{"compound": "ordered HgSe0.5S0.5", "space_group": "R3m", "method": "r²SCAN+rVV10", "shear modulus [GPa]": 12, "Young's modulus [GPa]": 35}
{"compound": "SrIrAl6", "space_group": "P4/mmm", "method": "r²SCAN", "shear modulus [GPa]": 48.5, "Young's modulus [GPa]": 122, "Poisson ratio": 0.26, "density [g/cm³]": 4.62, "hydrostatic bulk modulus [GPa]": 83.7, "universal anisotropy index": 0.04}
{"compound": "NbFe2Ru", "space_group": "F-43m", "method": "r²SCAN", "shear modulus [GPa]": 83.6, "Young's modulus [GPa]": 221, "Poisson ratio": 0.32, "density [g/cm³]": 9.18, "hydrostatic bulk modulus [GPa]": 211, "universal anisotropy index": 0.15}
{"compound": "Zr2CoCuZn", "space_group": "P2_1/m", "method": "r²SCAN", "shear modulus [GPa]": 39.6, "Young's modulus [GPa]": 107, "Poisson ratio": 0.35, "density [g/cm³]": 7.57, "hydrostatic bulk modulus [GPa]": 115, "universal anisotropy index": 2.2}